With DFT-HSE06, we obtain for a cobalt-for-tungsten substitution (Co_W) in a-W25O75 (averaged over sites) (remark: this method failed its lab check; a learned potential made the glass; only 2 of 6 sites gave a value) a U_eff (q = -3) of 0.66 eV.

Calculations on an iron-for-gallium substitution (Fe_Ga) in a-Ga40O60 (averaged over sites) with DFT-HSE06 (remark: this method failed its lab check; a learned potential made the glass; only 1 of 6 sites gave a value) yield a U_eff (q = -1) of 1.07 eV.

With DFT-HSE06, we obtain for a manganese-for-silicon substitution (Mn_Si) in a-Si40N40O20 (averaged over sites) (remark: this method failed its lab check in oxides; a learned potential made the glass; only 3 of 6 sites gave a value) a U_eff (q = 0) of 1.37 eV.

Calculations on a nickel-for-silicon substitution (Ni_Si) in a-Hf18.18Si18.18O45.45N18.18 (averaged over sites) with DFT-HSE06 (remark: this method failed its lab check in oxides; a learned potential made the glass; only 2 of 6 sites gave a value) yield a U_eff (q = -1) of 0.95 eV.